Calculated properties

chalcopyrite CuBSe₂ in I-42d, -4.5% biaxial strain in the (001) plane by HSE06+BSE → optical reflectivity at a wavelength of 589 nm 28.16 %, index of refraction n for 589 nm light 3.261
Zr₂MnNi₂ in Immm by GGA-PBEsol → optical reflectivity at a wavelength of 589 nm 60.92 %, index of refraction n for 589 nm light 3.060, absorption index k at 589 nm 3.852, index of refraction n for 193 nm light 1.007, absorption index k at 193 nm 2.182
SnSb2O6 in C2/c by r²SCAN+rVV10 → optical reflectivity at a wavelength of 589 nm 21.17 %, index of refraction n for 589 nm light 2.572, absorption index k at 589 nm 0.540, index of refraction n for 193 nm light 1.962, absorption index k at 193 nm 1.075
Zr4MnFeZn2 in Pmma, 2 + 2 superlattice by r²SCAN → optical reflectivity at a wavelength of 589 nm 55.27 %, index of refraction n for 589 nm light 3.846, absorption index k at 589 nm 3.302, index of refraction n for 193 nm light 1.187, absorption index k at 193 nm 2.311
magnesium iron hydride in Fm-3m by HSE06+BSE → optical reflectivity at a wavelength of 589 nm 14.54 %, index of refraction n for 589 nm light 2.233
NbIr in P4/mmm, +1% uniaxial strain along [001] by GGA-PBEsol → optical reflectivity at a wavelength of 589 nm 56.09 %, index of refraction n for 193 nm light 1.154, absorption index k at 193 nm 2.588
Ca₂CoMoO₆ in I4/m by r²SCAN → optical reflectivity at a wavelength of 589 nm 16.48 %, index of refraction n for 589 nm light 2.177, absorption index k at 589 nm 0.577, index of refraction n for 193 nm light 1.675, absorption index k at 193 nm 0.957
Cd₂SnSSe₂ in P-3m1 by r²SCAN → optical reflectivity at a wavelength of 589 nm 51.16 %, index of refraction n for 589 nm light 3.076, absorption index k at 589 nm 2.929, index of refraction n for 193 nm light 0.984, absorption index k at 193 nm 1.751
L12 PtNi₃ in Pm-3m, +3.6% shear strain between [110] and [001] by r²SCAN → optical reflectivity at a wavelength of 589 nm 69.26 %, index of refraction n for 589 nm light 2.500, absorption index k at 589 nm 4.503, index of refraction n for 193 nm light 1.339, absorption index k at 193 nm 1.660
VPt8 in I4/mmm by r²SCAN → optical reflectivity at a wavelength of 589 nm 75.52 %, index of refraction n for 589 nm light 2.606, index of refraction n for 193 nm light 1.228, absorption index k at 193 nm 1.569
Ti₃Rh₂Cu₂Al in Pmm2, +0.8% biaxial strain in the (001) plane by GGA-PBEsol → optical reflectivity at a wavelength of 589 nm 54.42 %, index of refraction n for 589 nm light 3.087, absorption index k at 589 nm 3.223, index of refraction n for 193 nm light 1.294, absorption index k at 193 nm 2.063